Ru2Co [C2/c] / r²SCAN / ρ_calc 11.45 g/cm3 / nearest-neighbor distance averaged over all atoms 2.581 Å / lattice parameter along the a axis 7.881 Å / b lattice parameter 4.564 Å / c lattice constant 4.991 Å / angle between the a and c axes of the conventional cell 122.4 °
ordered Zr0.0625Ti0.9375O2 [I-4m2] / r²SCAN / total magnetic moment per atom 0.00 μB per atom
GdH3 [P6_3/mmc] / r²SCAN / gadolinium 5d occupation number per atom 1.9 / occupied Gd 5d band center relative to the valence band maximum -3.51 eV / gadolinium 4f occupation number per atom 7.1 / occupied Gd 4f band center relative to the valence band maximum -4.76 eV / hydrogen 1s occupation number per atom 1.2 / occupied H 1s band center relative to the valence band maximum -3.74 eV
Fr2CeAg2Te4 [C2/m] / r2SCAN+rVV10 / volume per atom 36.1 Å3/atom
MgCu2O3 [Cmmm] / r²SCAN / average DOS within approximately ±0.2 eV of the Fermi level 0.365 states/eV per atom
SrPb2Sb2 [R-3m] / r2SCAN+rVV10 / bulk-to-shear modulus ratio 1.63 / speed of longitudinal sound waves 2.95 km s⁻¹ / transverse sound velocity 1.71 km s⁻¹ / average sound velocity 1.90 km s⁻¹ / Debye temperature θ_D 174 K / minimum lattice thermal conductivity 0.33 W/m-K
monoclinic NbSb2(20-1) covered by C15 YNi2(100) / r2SCAN+rVV10 / W_sep 2.53 J/m² / shortest distance across the interface 2.39 Å / work function of YNi2 minus that of NbSb2 -0.84 eV
Zr2PtAl3 [P6_3/mmc] / r²SCAN / EFG tensor eigenvalue V_zz for Zr -1.01 ×10²¹ V/m² / EFG asymmetry (Zr) 0.11 / modulus of the zirconium nuclear quadrupole coupling e²Qq/h 4.28 MHz / highest Zr NQR frequency 1.28 MHz / EFG tensor eigenvalue V_zz for Al 1.19 ×10²¹ V/m² / EFG asymmetry (Al) 0.55
Sr5Au5Zn2 [C2/m] / r²SCAN / Sr 4d partial density of states at the Fermi level per eV per Sr atom 0.59 / Au 5d partial density of states at the Fermi level per eV per Au atom 0.041 / Zn 3d partial density of states at the Fermi level per eV per Zn atom 0.005
Pb4S2SeTe [P4mm], +4.5% uniaxial strain parallel to [100] / PBEsol / volume per atom 28.9 Å3/atom
Hf2FeIr3 [Cmmm] / r²SCAN / total magnetic moment per atom 0.43 μB per atom
ordered Hg0.75Mg0.25Se [R3m] / r²SCAN / wavenumber of the lowest-lying optical phonon at the Brillouin zone centre (negative if imaginary) 18.42 cm-1
AlInSi2O7 [C2] / r²SCAN / E_form -2.84 eV per atom
LuMnGa [Pnma] / r²SCAN / E_form -0.48 eV per atom
Sr3GeO5 [I4cm], neutral V_Sr, 4a site (0, 0, 0), Sr-rich conditions / r²SCAN / energy of formation 6.80 eV
LaH2I [R-3m], shear strain of +1.5% between the [11-20] and [1-100] directions / HSE06+D3(BJ) / wavenumber of the lowest-lying optical phonon at the Brillouin zone centre (negative if imaginary) 38.89 cm-1
Ba4CaCu2O6(CO3) [Amm2] / r²SCAN (remark: signs depend on the cell's orientation) / ionic contribution to the clamped EO tensor element r13 -0.52 pm/V / ionic contribution to the clamped EO tensor element r51 -0.58 pm/V / ionic contribution to the clamped EO tensor element r33 -1.21 pm/V / ionic contribution to the clamped EO tensor element r42 0.34 pm/V / ionic contribution to the clamped EO tensor element r23 0.23 pm/V
C5H11CoNO7S [P2_1] / r2SCAN+rVV10 and HSE06 / elastic stiffness constant C11 46.0 GPa / elastic stiffness constant C12 19.1 GPa / elastic stiffness constant C13 22.5 GPa / elastic stiffness constant C22 37.7 GPa / elastic stiffness constant C23 17.0 GPa / elastic stiffness constant C33 49.9 GPa
RbLaTeSe [R3m] / r2SCAN+rVV10 / occupied Te 5s band center relative to the valence band maximum -9.36 eV / tellurium 5p occupation number per atom 4.8 / occupied Te 5p band center relative to the valence band maximum -0.99 eV / selenium 4p occupation number per atom 4.9 / occupied Se 4p band center relative to the valence band maximum -1.62 eV
BaLaAs2S6 [P2_1/c] / r2SCAN+rVV10 / pressure coefficient of the band gap dE_g/dP -140 meV/GPa / computed band-gap deformation potential dE_g/d ln V 4.57 eV / computed logarithmic volume derivative of the minimum direct bandgap 2.22 eV / bulk modulus under hydrostatic loading 32.7 GPa
CaYCuSe3 [Cmcm], (010) surface, ending in Ca over 2 Se, from the bulk band edges / r²SCAN / VBM depth below vacuum 3.62 eV
LiNbTcBi [F-43m] / HSE06 / total magnetic moment per atom 0.00 μB per atom
L10 FeNi [P4/mmm], -2.4% uniaxial strain along [001] / PBEsol+DMFT / largest long-lived d-shell local moment in the paramagnetic state 2.085 μ_B / largest equal-time local magnetic moment of any d shell 2.500 μ_B
Hf4AlSn [I422] / r²SCAN / mean interband ε″ (800–2500 nm) 25
PbSbNO2 [P4/mmm] / LDA / average DOS within approximately ±0.2 eV of the Fermi level 0.103 states/eV per atom
C7H6ClN5Zn [Cc] / r2SCAN+rVV10 / electron density-of-states effective mass 5.9 mₑ / effective density of states at the conduction band edge at room temperature 3.6e+20 per cm³ / energy separation between the two lowest conduction bands 0.25 eV / valence-band hole effective mass 2.2 mₑ / m_h* (DOS) 4.2 mₑ / effective density of states for holes at room temperature 2.2e+20 per cm³
Pd4Pt4Sb [I4/mmm] / r²SCAN / EFG tensor eigenvalue V_zz for Pd -3.37 ×10²¹ V/m² / modulus of the palladium nuclear quadrupole coupling e²Qq/h 53.7 MHz / highest Pd NQR frequency 15.9 MHz / EFG tensor eigenvalue V_zz for Sb 2.54 ×10²¹ V/m² / EFG asymmetry (Sb) 0.00
Cu5AuAs2 [I4/mmm] / r²SCAN / volume per atom 24.2 Å3/atom
BaAg2SiTeS3 [Cm] / r2SCAN+rVV10 / EFG tensor eigenvalue V_zz for Ag 9.86 ×10²¹ V/m² / EFG asymmetry (Ag) 0.39 / EFG tensor eigenvalue V_zz for Ba -2.78 ×10²¹ V/m² / EFG asymmetry (Ba) 0.50 / modulus of the barium nuclear quadrupole coupling e²Qq/h 15.9 MHz / highest Ba NQR frequency 8.26 MHz
Cs3RbAuI2Cl [Pm] / HSE06 / computed min. direct gap 4.080 eV
Sr2CuAg [Amm2] / r²SCAN / interband ε_2 at 3 eV 4.2 / interband ε_2 at 5 eV 1.6
Ho2PtAl3 [R-3m] / r²SCAN / ρ_calc 8.85 g/cm3 / Fermi-level density of states 0.516 per eV per atom